Li2SnO3 [Cmc21]; DFT (PBEsol); cell volume V: 286.5 Å³; number of atoms in the cell: 24; volume per atom: 11.94 Å³
monoclinic Bi₁₆NiO₅₆Ti₁₅ [C2]; DFT (r2SCAN); cell volume V: 2274 Å³; number of atoms in the cell: 176
cubic MnRuTa₂ [Fm3̄m]; DFT (r2SCAN); cell volume V: 239.1 Å³; number of atoms in the cell: 16; volume per atom: 14.94 Å³
CsCl-type CoFe; OFR2; cell volume V: 22.09 Å³; number of formula units Z: 1
cubic GaSn₃ [Pm3̄m]; DFT (PBEsol); cell volume V: 98.30 Å³; number of atoms in the cell: 4
hexagonal SeZn [P6₃mc]; r²SCAN+rVV10; cell volume V: 717.8 Å³; number of formula units Z: 16; volume per atom: 22.43 Å³
trigonal HfO₂ [P3₁21]; PET-MAD-S 1.6 (machine-learned potential); cell volume V: 194.7 Å³; number of atoms in the cell: 9; volume per atom: 21.64 Å³
tetragonal O₆Pb₂TiZr [I4mm]; DFT (PBEsol); cell volume V (20 atoms): 266.6 Å³; volume per atom: 13.33 Å³
Sn2Ge5Si [P3m1]; GFN1-xTB (tight binding); cell volume V: 207.9 Å³; number of formula units Z: 1
Sm2BiO2 [I4/mmm]; MACE-MPA-0 (machine-learned potential); cell volume V: 220.2 Å³; number of atoms in the cell: 10
trigonal AsIn₃N₂ [P3m1]; DFT (PBE); cell volume V: 119.7 Å³; number of atoms in the cell: 6
Li2S [P4/nmm]; hybrid DFT (HSE06); cell volume V (Z = 2): 86.94 Å³
orthorhombic GeO₈Si₃ [Cmmm]; DFT (PBE); cell volume V: 202.8 Å³; number of formula units Z: 2; volume per atom: 8.449 Å³
rhombohedral RbS₂V [R3̄m]; PET-OMat-S (machine-learned potential); cell volume V (hexagonal axes): 264.3 Å³; number of formula units Z: 3; volume per atom: 22.02 Å³
tetragonal HfPd [P4/nmm]; DFT (PBEsol); cell volume V: 70.89 Å³; number of formula units Z: 2
monoclinic Hg₂O₇Ta₂ [C2/c]; hybrid DFT (HSE06); cell volume V (Z = 4): 573.3 Å³
monoclinic Ag₂InMg₈ [C2/m]; DFT (r2SCAN); cell volume V: 483.8 Å³; number of formula units Z: 2; volume per atom: 21.99 Å³
In3PAs2 [Cm]; DFT (PBEsol); cell volume V (12 atoms): 327.2 Å³; volume per atom: 27.27 Å³
Cs2NpBr4Cl2 [C2/m]; r²SCAN+rVV10; cell volume V (Z = 2): 628.0 Å³
orthorhombic Au₂BrCl [Amm2]; DFT (PBEsol); cell volume V: 166.6 Å³; number of formula units Z: 2
trigonal CaI₂ [P3̄m1]; LAK; cell volume V: 126.5 Å³; number of formula units Z: 1
tetragonal Ca₃Fe₂O₁₂SiZr₂ [I4₁/acd]; DFT (r2SCAN); cell volume V (Z = 8): 2006 Å³
orthorhombic AsGa₅N₄ [Imm2]; GFN1-xTB (tight binding); cell volume V: 294.7 Å³; number of atoms in the cell: 20
Zn2SnSe4 [I-4]; rVV10; cell volume V: 369.4 Å³; number of atoms in the cell: 14